Co5Cr [No. 8] was studied in DFT-r2SCAN, where its dNN(Co–Co) equals 2.44 Å and its shortest Cr–Co distance equals 2.46 Å.
Within DFT-r2SCAN, As2IrRhTi2 [No. 6] is found to have a shortest Rh–As distance of 2.53 Å, a shortest Ir–As distance of 2.54 Å and a shortest Ti–Rh distance of 2.54 Å.